We ran DFT (r2SCAN) on Al₂AsSbO₈ (space group Cmmm) and found that its cell volume is 229.5 Å³ and its number of atoms in the cell is 24.